Calculated properties

Within DFT-r2SCAN, calcium tungsten sulfide (CaWS4) in I41/a, #88 is found to have a unit cell volume (24 atoms) of 585.8 Å³ and a volume per atom of 24.41 Å³. radium strontium uranium oxide (Ra4SrUO8) in C2, #5 was studied in DFT-r2SCAN, where its unit-cell volume (Z = 2) equals 565.9 Å³. Within DFT-PBEsol, palladium ruthenium germanide (PdRuGe) in F-43m, #216 is found to have a cell volume V (12 atoms) of 187.3 Å³. GeSi2O6 in C222, #21 was studied in PET-OMAD-S (machine-learned potential), where its unit-cell volume equals 264.0 Å³, its number of atoms in the cell equals 18 and its volume per atom equals 14.66 Å³. Within PBE0, FeSO4 in Pnma is found to have a volume of the conventional unit cell (Z = 4) of 289.0 Å³ and a volume per atom of 12.04 Å³. Within MACE-MPA-0 (machine-learned potential), Cu2CdGeS4 in Ama2 is found to have a cell volume (32 atoms) of 663.1 Å³. Within DFT-r2SCAN, sodium osmium fluoride (Na2OsF7) in C2/m, #12 is found to have a unit cell volume (Z = 2) of 320.2 Å³. Within DFT-HSE06, PbSc11Ga4O24 in P1 is found to have a unit cell volume of 926.4 Å³ and a number of formula units Z of 2. ThNi4In intermetallic in F-43m, #216 was studied in DFT-r2SCAN, where its cell volume (Z = 4) equals 361.4 Å³ and its volume per atom equals 15.06 Å³. Within PET-OMAD-S (machine-learned potential), Rb4Si2GeCS2 in Cm, #8 is found to have a cell volume (Z = 2) of 544.5 Å³. Within SevenNet-0 (machine-learned potential), Cu3Au-type Ni3Pt is found to have a unit cell volume (Z = 1) of 48.55 Å³ and a volume per atom of 12.14 Å³. Within DFT-PBEsol, Rb2Zn2OS2 in C2/m, #12 is found to have a unit cell volume (Z = 2) of 300.5 Å³. AgPH2S in P42/m, #84 was studied in r²SCANh, where its cell volume equals 365.4 Å³ and its number of formula units Z equals 4. Within PET-OMat-S (machine-learned potential), Sb4AlP2As3 in I-4m2 is found to have a unit cell volume of 585.4 Å³ and a number of atoms in the cell of 20. ScAl2BC in P63/mmc, #194 was studied in DFT-r2SCAN, where its conventional cell volume equals 135.2 Å³, its number of atoms in the cell equals 10 and its volume per atom equals 13.52 Å³. Within DFT-r2SCAN, strontium lanthanum germanide (Sr3La2Ge3) in P63/mcm, #193 is found to have a volume of the conventional unit cell of 524.5 Å³ and a number of formula units Z of 2. molybdenum rhenium sulfide (Mo3ReS8) in P-6m2, #187 was studied in PBE+D3(BJ), where its unit cell volume (Z = 1) equals 205.7 Å³. Li2AuGe in F-43m was studied in DFT-r2SCAN, where its cell volume V (16 atoms) equals 235.8 Å³ and its volume per atom equals 14.74 Å³. BAl2N3 in P-3m1 was studied in DFT-PBEsol, where its unit cell volume (6 atoms) equals 43.79 Å³ and its volume per atom equals 7.299 Å³. Within DFT-PBEsol, Mn4Fe intermetallic in I4/m, #87 (remark: doubtful: it relaxed to a cell whose proportions differ from the given one's by over 8%) is found to have a unit-cell volume of 105.9 Å³ and a number of formula units Z of 2. V2SeS3 in Pm was studied in r²SCAN+rVV10, where its volume of the unit cell equals 109.9 Å³ and its number of formula units Z equals 1. Ba3CaFeRuO9 in P3m1 was studied in MACE-MPA-0 (machine-learned potential), where its cell volume V (Z = 1) equals 219.1 Å³. Ge2Al2O5 in P-3m1, #164 was studied in r²SCAN+rVV10, where its volume of the conventional unit cell equals 97.56 Å³ and its number of formula units Z equals 1. Ti5Se3S7 in Cm, #8 was studied in r²SCAN+rVV10, where its cell volume V equals 604.8 Å³, its number of formula units Z equals 2 and its volume per atom equals 20.16 Å³. Within DFT-r2SCAN, BaPbSrCaTe4 in P2/m, #10 is found to have a volume of the conventional unit cell of 300.5 Å³ and a number of atoms in the cell of 8. lithium barium cadmium antimonide (Li2BaCdSb2) in C2/m, #12 was studied in AM05 (remark: doubtful: this method may have relaxed the cell to another structure than the given one), where its volume of the unit cell (12 atoms) equals 308.1 Å³. Ga3AlSb3N in Pmm2, #25 was studied in DFT-HSE06, where its volume of the conventional unit cell (Z = 1) equals 183.8 Å³ and its volume per atom equals 22.98 Å³. Within r²SCAN+rVV10, KOs2O5F in I41md is found to have a unit cell volume of 526.3 Å³ and a number of formula units Z of 4. Within PET-OMAD-S (machine-learned potential), lithium arsenide (Li3As) in P63/mmc, #194 is found to have a unit-cell volume (Z = 2) of 125.9 Å³. mercury tungsten oxide (HgWO4) in Cmcm, #63 was studied in PET-OMAD-S (machine-learned potential), where its unit-cell volume (Z = 4) equals 322.5 Å³ and its volume per atom equals 13.44 Å³. Within revPBE+D3(BJ), zinc-blende ZnS in F-43m is found to have a volume of the conventional unit cell (Z = 4) of 153.1 Å³. BaY3Pt4 intermetallic in Pmmn, #59 was studied in DFT-PBEsol, where its unit-cell volume equals 371.2 Å³ and its number of formula units Z equals 2.